{"formula": "Cu3InAlBi3", "sg": "#2", "xc": "r2SCAN+rVV10", "net magnetization [μB per atom]": 0.00}
{"formula": "Sr6Bi3IBr2", "sg": "#12", "case": "+4.5% biaxial strain in the (001) plane, other dimensions held", "xc": "DFT (PBEsol)", "remark": "without LO-TO splitting", "highest phonon wavenumber at q = 0 (without LO–TO splitting) [cm-1]": 120}
{"formula": "Pr2Co2Al", "sg": "#15", "xc": "r2SCAN meta-GGA", "G [GPa]": 24.3, "Young's modulus (Y) [GPa]": 64.9, "Poisson's ratio": 0.34, "density ρ [g/cm^3]": 6.84, "incompressibility K [GPa]": 64.6, "Ranganathan–Ostoja-Starzewski anisotropy index": 0.19}
{"formula": "Nb9WO25", "sg": "#5", "xc": "r2SCAN+U", "net magnetization [μB per atom]": 0.03}
{"formula": "Ni3Cu2Ge", "sg": "#65", "xc": "MACE-MPA-0 (machine-learned potential)", "compression modulus [GPa]": 164}
{"formula": "Ba2InSn2", "sg": "#12", "xc": "r2SCAN meta-GGA", "5d-projected local density of states at the Fermi level per eV per barium atom": 0.17, "5s-projected local density of states at the Fermi level per eV per indium atom": 0.019, "5p-projected local density of states at the Fermi level per eV per indium atom": 0.074, "5s-projected local density of states at the Fermi level per eV per tin atom": 0.012, "5p-projected local density of states at the Fermi level per eV per tin atom": 0.16}
{"formula": "CaSnB12", "sg": "#225", "xc": "r2SCAN shifted to the HSE06 gap", "long-wavelength limit of the optical refractive index n∞": 3.11, "high-frequency dielectric constant ε∞": 9.70, "refractive index at 589 nm": 3.45, "photon energy at which the direct absorption coefficient reaches 1 μm⁻¹ [eV]": 2.60, "computed absorption onset relative to the band gap [eV]": 1.71, "photon energy at which the direct absorption coefficient reaches 10 μm⁻¹ [eV]": 3.27}
{"formula": "PdNiAu2Sn4", "sg": "P2/m", "case": "Ge substituting for Sn (6-fold site), 1 in 16", "xc": "DFT (PBEsol)", "energy of substitution [eV]": 0.40}
{"formula": "delta-Y2S3", "sg": "P21/m", "xc": "r2SCAN meta-GGA", "pressure derivative of the band gap [meV/GPa]": -35.4, "computed change in band gap per unit volumetric strain [eV]": 2.51, "computed hydrostatic deformation potential of the lowest direct gap (dE/d ln V) [eV]": 2.51, "incompressibility K [GPa]": 70.8}
{"formula": "Y3Ag2Al3", "sg": "Cmcm", "xc": "r2SCAN meta-GGA", "hyperbolic window width [eV]": 0.00, "mean imaginary dielectric constant ε₂ due to interband transitions at wavelengths of 800 to 2500 nm": 41}
{"formula": "Sr2Ga3Al4Si", "sg": "#115", "xc": "r2SCAN meta-GGA", "electronic DOS at the Fermi energy [per eV per atom]": 0.20}
{"formula": "NbS2Cl2", "sg": "#12", "case": "at 600 K", "xc": "r2SCAN+rVV10", "phononic part of the thermal conductivity for heat flow along the crystallographic a axis [W/mK]": 3.6, "b-axis lattice thermal conductivity [W/mK]": 5.6, "c-axis lattice thermal conductivity [W/mK]": 0.96}